Computed values

Within r2SCAN+rVV10, harmonic, Ti2HfB6 [No. 166] (element: Hf) is found to have a r2SCAN frequency of the lowest optical mode at Γ (negative values denote imaginary frequencies) of 244 cm-1, a highest zone-centre mode frequency from r²SCAN, neglecting LO–TO splitting of 886 cm-1, a DFT (r2SCAN) frequency of the lowest-lying period-doubling lattice mode (imaginary taken as negative) of 155 cm-1, a phonon ω_min (r2SCAN, negative if imaginary, else 0) of 0 cm-1, an ω_max (r2SCAN) of 900 cm-1 and an average phonon frequency ⟨ω⟩ calculated with r2SCAN of 529 cm-1.